{"formula": "monoclinic Ta2Te3", "sg": "No. 12", "xc": "G₀W₀@r2SCAN", "reduction in band dispersion at E_F by G₀W₀ corrections to r²SCAN [%]": -2, "occupied bandwidth from G₀W₀ on top of r²SCAN [eV]": 6.59, "G0W0 quasiparticle weight at the Fermi level (r2SCAN starting point)": 0.686}